Computed values

Within r2SCAN+rVV10, a self-trapped hole in GeO (Pca21) (remark: no self-trapped carrier was found) is found to have an E_trap of 0.00 eV.

Within r2SCAN+rVV10, a self-localized electron in tetragonal tungsten oxide tetrafluoride (WOF₄) (I4) is found to have an E_trap of 0.72 eV, an E_c − E_t of 1.54 eV, a strain energy of the distorted lattice of 0.82 eV and an activation energy for hopping of 0.27 eV.

A self-localized electron in rhombohedral CdIn₄As₄Se (R3m) was studied in r2SCAN+rVV10 (remark: no self-trapped carrier was found), where its E_trap equals 0.00 eV.

Within r2SCAN, a self-localized electron in Suzuki phase Na₆CdCl₈ is found to have an E_trap of 0.87 eV, an E_c − E_t of 2.52 eV and a strain energy of the distorted lattice of 1.65 eV.

A self-trapped hole (STH) in monoclinic Bi₂P₄O₁₃ (C2/c) was studied in r2SCAN, where its E_trap equals 0.93 eV, its level energy relative to the VBM (E − E_VBM) equals 2.38 eV, its strain energy of the distorted lattice equals 1.45 eV and its activation energy for hopping equals 0.09 eV.

Within r2SCAN, a self-trapped hole (STH) in orthorhombic CuNbS₃ (Pnma) (remark: no self-trapped carrier was found) is found to have an E_trap of 0.00 eV.

A self-trapped hole (STH) in orthorhombic palladium disulfide was studied in r2SCAN+rVV10 (remark: no self-trapped carrier was found), where its E_trap equals 0.00 eV.

Within r2SCAN+rVV10, a self-localized electron in triclinic C₁₆H₁₂N₂O₈ (P1̄) (remark: the carrier may be free) is found to have an E_trap of 0.18 eV, an E_c − E_t of 0.44 eV and a strain energy of the distorted lattice of 0.26 eV.

A self-localized electron in cubic magnesium methanide (Mg₂C) (Fm3̄m) was studied in r2SCAN (remark: no self-trapped carrier was found), where its E_trap equals 0.00 eV.

Within r2SCAN, a self-trapped hole in CaSc2O4 (Cmcm) is found to have an E_trap of 0.48 eV, a level energy relative to the VBM (E − E_VBM) of 1.63 eV, a strain energy of the distorted lattice of 1.15 eV and an activation energy for hopping of 0.09 eV.

A self-trapped hole (STH) in tetragonal Cu₄CdZnSn₂S₈ (P4̄2m) was studied in r2SCAN (remark: no self-trapped carrier was found), where its E_trap equals 0.00 eV.

Within r2SCAN, a self-trapped hole (STH) in argyrodite Ag₈GeS₆ (remark: no self-trapped carrier was found) is found to have an E_trap of 0.00 eV.

A self-trapped hole (STH) in monoclinic Ca₄Ta₂O₉ (P2₁/c) was studied in r2SCAN, where its E_trap equals 1.06 eV, its level energy relative to the VBM (E − E_VBM) equals 2.46 eV and its strain energy of the distorted lattice equals 1.40 eV.

Within r2SCAN, a self-localized electron in chalcopyrite BeSiAs₂ (remark: no self-trapped carrier was found) is found to have an E_trap of 0.00 eV.

Within r2SCAN+rVV10, a self-trapped electron in K2LiInAs2 (Cmce) (remark: no self-trapped carrier was found) is found to have an E_trap of 0.00 eV.

A self-localized electron in monoclinic ZnSiAsP (Cc) was studied in r2SCAN (remark: no self-trapped carrier was found), where its E_trap equals 0.00 eV.

A self-trapped hole (STH) in tetragonal Cu₂MgSnTe₄ (I4̄) was studied in r2SCAN+rVV10 (remark: no self-trapped carrier was found), where its E_trap equals 0.00 eV.

A self-trapped hole in BeSeO3·H2O (P212121) was studied in r2SCAN, where its E_trap equals 0.72 eV, its level energy relative to the VBM (E − E_VBM) equals 1.86 eV, its strain energy of the distorted lattice equals 1.14 eV and its activation energy for hopping equals 0.22 eV.

Within r2SCAN, a self-trapped hole (STH) in orthorhombic calcium magnesium silicide (CaMgSi) (Pnma) (remark: no self-trapped carrier was found) is found to have an E_trap of 0.00 eV.

Within r2SCAN, a self-localized electron in tetragonal SrMgSbF (P4/nmm) (remark: no self-trapped carrier was found) is found to have an E_trap of 0.00 eV.